Computed values

Ca2AgO3 (space group Immm)
functional: r²SCAN+rVV10
width of the transparency window above the lowest plasmon: 0.86 eV
width of the spectral range with hyperbolic behavior: 1.95 eV
C*ab: 29
CIELAB lightness: 59
CIE a*: 16
CIE b*: 25

Li2PdCl5 (space group No. 12)
functional: r²SCAN+rVV10
width of the transparency window above the lowest plasmon: 4.19 eV
width of the spectral range with hyperbolic behavior: 2.02 eV
C*ab: 12
CIELAB lightness: 64
CIE a*: -4
CIE b*: 12

Dy5S7 (space group No. 12)
functional: r²SCAN
width of the transparency window above the lowest plasmon: 0.23 eV
width of the spectral range with hyperbolic behavior: 0.61 eV
C*ab: 9
CIELAB lightness: 46
CIE a*: 0.00
CIE b*: -9

Ta5O11 (space group No. 115)
functional: r²SCAN+rVV10
width of the transparency window above the lowest plasmon: 1.61 eV
width of the spectral range with hyperbolic behavior: 1.20 eV
C*ab: 36
CIELAB lightness: 52
CIE a*: 24
CIE b*: 27